DFT results

Q: What does r²SCAN give for Ba$_2$Cu$_3$Au (space group Fmmm)?
A: The Fermi-level density of states is 0.39 per eV per atom.

Task: estimate the r²SCAN+rVV10 result for C$_5$H$_7$N$_2$O$_3$PZn (space group P2$_1$/c).
Answer: layer-to-layer distance in the crystal 10.30 Å and shortest interlayer contact 2.34 Å

Task: estimate the r²SCAN+rVV10 result for C$_{12}$H$_{16}$AuNS (space group P-1).
Answer: E$_{hull}$ 153 meV per atom, cohesion energy 4.61 eV atom⁻¹, density 2.25 g cm⁻³ and energy of formation including the spin-orbit interaction -0.041 eV atom⁻¹

Task: estimate the r²SCAN result for SrPdAuSi$_2$ (space group I-4m2).
Answer: CIE L* 76, CIE 1976 a* coordinate -2, CIELAB b* 14 and CIELAB chroma 14